First-principles data

r²SCAN+U run on CaF9Ni2Rb3 (space group P-3m1) finished: electron density of states mass = 20 m_e, effective density of conduction states at 300 K = 2.2e+21 per cm³, distance to the next conduction band of its spin = 0.05 eV, distance to the next valence band of its spin = 0.00 eV
DFT (r2SCAN) run on YSb on Ge(110) finished: interface energy = 0.73 J/m²
DFT (r2SCAN) run on C2LiO6Tl (space group R-3) finished: calculated least direct gap with spin-orbit coupling = 3.25 eV
r²SCAN + SOC run on PtSi3As2 (space group P1) (remark: The undoped crystal's own electrons and holes change the coefficient by 10 μV/K or more up to 10¹⁸ per cm³ at 600 K and up to 10¹⁹ at 900 K, and the second set's often at heavier doping and lower temperature too. Those values, of which some even have their sign reversed, hang on the gap, and on giving electrons and holes the same relaxation time. r2SCAN usually makes a gap too narrow. HSE06 gives these bands a gap of 0.76 eV) finished: undoped Seebeck coefficient with scattering by density of states (300 K) = -579 μV/K, undoped Seebeck coefficient with scattering by density of states (600 K) = -357 μV/K, undoped Seebeck coefficient with scattering by density of states (900 K) = -251 μV/K
r²SCAN+rVV10 run on Sb2TeS2 (space group R3m) finished: exfoliation energy = 21.3 meV/Å², exfoliation energy = 60 meV/atom, layer step in vacuum level = 0.91 eV, layer thickness between outermost nuclei = 6.65 Å
r²SCAN+rVV10 run on C14H12F2MgO6 (space group P21/c) finished: gap slope with pressure = 20.9 meV/GPa, calculated gap slope with log volume = -0.32 eV, calculated least direct gap slope with log volume = -0.57 eV, hydrostatic bulk modulus = 15.4 GPa
r²SCAN+rVV10 run on BaMnTe3Zn (space group Cmcm) finished: rms displacement at 298 K (Ba, a) = 0.104 Å, rms displacement at 298 K (Ba, b) = 0.124 Å, rms displacement at 298 K (Ba, c) = 0.158 Å, rms displacement at 298 K (Zn, a) = 0.117 Å, rms displacement at 298 K (Zn, b) = 0.123 Å, rms displacement at 298 K (Zn, c) = 0.126 Å
r²SCAN with HSE06 band edges run on AsBaFMg (space group P4/nmm), lithium-on-magnesium substitution, in the growth that favours it most finished: formation energy with Fermi level at valence band top (charge 0) = 1.03 eV, formation energy with Fermi level at valence band top (charge -1) = 1.12 eV
r²SCAN+rVV10 run on Na3Ba2PaTe6 (space group C2/m) finished: formation energy = -1.43 eV per atom
DFT (PBEsol) run on Ta3NbN4 (space group Imm2), +0.5% biaxial strain in the (010) plane finished: volume = 10.7 Å³ per atom
hybrid DFT (HSE06) run on Hf4GaGeC2 (space group P-6m2) finished: calculated band gap = 0.00 eV
r²SCAN+rVV10 run on MgTe8Tl4U3 (space group R-3m) finished: site moments (U) = 2.57 μB
r²SCAN+rVV10 run on a-Ti30.3Si3O66.7 (remark: a learned potential made the glass) finished: density = 3.774 g/cm³, Young's modulus = 127.363 GPa, mean coordination of the cations = 5.500, mean bond length = 1.915 Å, formation energy = -3.247 eV/atom
DFT (r2SCAN) run on Eu2GeS4 (space group P21) finished: electrons per atom (filled shells, S 3p) = 4.6, band centre from the valence band top (filled shells, S 3p) = -4.19 eV
r²SCAN+rVV10 run on Pb3O2(SO4) (space group Cmcm) finished: energy above hull = 49 meV/atom, cohesive energy = 4.41 eV/atom, density = 7.11 g/cm³, formation energy with spin-orbit coupling = -1.378 eV/atom; vs observed: Pb3O2(SO4) (α, P21/m): density = 7.7 g/cm³ (measured density); Pb3O2(SO4) (phase not stated): formation enthalpy = -344 kcal/mol (298 K)
hybrid DFT (HSE06) run on rutile GeO2, arsenic-on-germanium substitution (remark: shallow levels aren't counted) finished: highest stable charge = 1 e, lowest stable charge = -1 e
r²SCAN+rVV10 run on trigonal Te (10-10)/hexagonal MoTe2 (0001) finished: work of separation = 0.29 J/m², shortest distance across = 3.54 Å, interface dipole = 0.07 eV
r²SCAN+rVV10 run on cubic CuBr (110)/spinel ZnCr2O4 (110), fit 2 finished: work of separation = 1.39 J/m², shortest distance across = 1.82 Å, interface dipole = 0.140 eV
DFT (r2SCAN) run on ordered Sr0.5Ca1.5Si (space group Pmc21) finished: highest polar longitudinal frequency = 294 cm-1
DFT (r2SCAN) run on B2Ni6Zn (space group Immm) finished: interband ε2 (3 eV) = 10, interband ε2 (5 eV) = 6.9
DFT (r2SCAN) run on Na2Au2PuSe4 (space group C2/m) finished: formation energy = -1.00 eV per atom
DFT (r2SCAN) run on B4HoOs (space group Pbam) finished: electrons per atom (filled shells, Ho 5d) = 2.1, band centre from the Fermi level (filled shells, Ho 5d) = -4.63 eV, electrons per atom (filled shells, Os 5d) = 6.7, band centre from the Fermi level (filled shells, Os 5d) = -3.77 eV, electrons per atom (filled shells, B 2p) = 2.5, band centre from the Fermi level (filled shells, B 2p) = -5.25 eV
hybrid DFT (HSE06) run on SrIn2S4 (space group Fddd), interstitial In (remark: further charges may be stable) finished: transition level above valence band (+3/+1) = 0.88 eV, transition level below conduction band (+3/+1) = 2.34 eV, transition level above valence band (+1/0) = 3.17 eV, transition level below conduction band (+1/0) = 0.04 eV
r²SCAN-L run on Ag6MgPd2 (space group C2/m) finished: density of states within about 0.2 eV of the Fermi level = 0.279 states/eV per atom